Calculated properties

Formula  Symmetry  Case  Functional  Calculated band gap [eV]
Ag₇Ir  Fm3̄m  -  HSE06 hybrid DFT  0.00
C₄H₁₀N₂S₄  P2₁/c  at 6 GPa  vdW-DF-cx  0.00
CuSbOSe  Aem2  -  r2SCAN meta-GGA  0.82
Sc₂PtS₄  P1̄  -  r²SCAN+rVV10  0.66
Hg₃CdZn₂O₆  P1  -  HSE06 hybrid DFT  0.30
TlV₃O₁₂Se₂  P6₃  -  HSE06 hybrid DFT  3.95
ScAgCaTe₃  P2₁/m  -  r²SCAN+rVV10  0.51
C₈H₁₂Cl₂N₄Zn  P1̄  -  HSE06 hybrid DFT  3.54
C13H6F3I2N  P212121  at 2 GPa  DFT-LDA  1.68
Ga₂Ba₃O₆  P2₁/c  -  HSE06 hybrid DFT  4.77
CuSr₂S₃  Immm  -  r²SCAN+SOC  0.00
T′-lanthanum copper oxide  -  -  DFT-LDA  0.00
Hg2SO4  P2/c  -  r²SCAN, corrected for spin-orbit coupling  2.48
SrBa₂As₂  P3̄m1  +1.5% biaxial strain in the (0001) plane, other dimensions held  DFT (PBEsol)  0.27
CdBiSbO₆  P312  -  HSE06 hybrid DFT  2.20
VUSr₂S₆  P1̄  -  HSE06 hybrid DFT  1.55
BiYO₄  C2/c  -  DD-r²SCANH with spin-orbit coupling  2.64
CaAl2Si2-type Mg₂BaAs₂  -  -  HSE06 hybrid DFT  1.69
Hg₂NaCsBr₆  R3̄  -  HSE06 hybrid DFT  3.27
NbNiGe₂(100) surface  P4/nmm  11.0 Å film  HSE06 hybrid DFT  0.00
Hg3Zn3S4Se2  P3m1  -  HSEsol  1.12
MoGeO₄  Pmmm  -  DFT (PBEsol)  0.00
Cd₃ZnSTe₃  P3m1  -  PBE0+SOC  1.23
Zn2SCl2  P-3m1  -  HSE06+D3  2.61